{"compound": "Sn4Cu2AuCo", "space_group": "P3m1", "method": "PET-OMat-S (machine-learned potential)", "volume of the conventional unit cell [Å³]": 157.2, "number of atoms in the cell": 8, "volume per atom [Å³]": 19.65}
{"compound": "GaInN2", "space_group": "P3m1", "method": "PBE+D3", "volume of the unit cell [Å³]": 55.70, "number of formula units Z": 1}
{"compound": "V3InHg2Ag2O12", "space_group": "Cc", "method": "r2SCAN", "unit-cell volume [Å³]": 1112, "number of atoms in the cell": 80}
{"compound": "In9Fe3Sc2", "space_group": "Ama2", "method": "PBE", "cell volume [Å³]": 1157, "number of formula units Z": 4, "volume per atom [Å³]": 20.66}